Simulation summary

La₃CuSnS₇ (space group P6₃)
functional: PBEsol
unit cell volume: 541.2 Å³
number of formula units Z: 2

KNa₃C₄N₄ (space group Pm)
functional: LDA
unit-cell volume (12 atoms): 322.2 Å³
volume per atom: 26.85 Å³

Cu₂ZnICl₃ (space group Cm)
functional: LDA
cell volume V (14 atoms): 313.6 Å³
volume per atom: 22.40 Å³

GeSc₂Se₂Te₂ (space group Imm2)
functional: PBE
cell volume: 374.0 Å³
number of atoms in the cell: 14

Ti₂Nb₂In (space group I4/mmm)
functional: r2SCAN
cell volume: 182.6 Å³
number of formula units Z: 2

LaAg₆Cd₅ (space group I4₁/a)
functional: r2SCAN
unit cell volume (Z = 4): 996.0 Å³

CsCd (space group R3̄m)
functional: r2SCAN+rVV10
cell volume V (hexagonal axes): 673.8 Å³
number of formula units Z: 6
volume per atom: 56.15 Å³

CsF₂ (space group I4/mmm)
functional: PBEsol
unit-cell volume: 122.7 Å³
number of atoms in the cell: 6
volume per atom: 20.44 Å³

Mo₂Sn₂Se₅S₃ (space group Pm)
functional: r2SCAN+rVV10
volume of the unit cell (12 atoms): 274.3 Å³

HfZr₂N₄ (space group Cmcm)
functional: HSE06
volume of the conventional unit cell: 337.1 Å³
number of formula units Z: 4

CdCl₂ (space group Pnnm)
functional: PET-OMAD-S (machine-learned potential)
conventional cell volume (Z = 2): 146.5 Å³
volume per atom: 24.42 Å³

LiSrCl3 (space group Cmcm)
functional: r2SCAN0
volume of the conventional unit cell (Z = 4): 447.6 Å³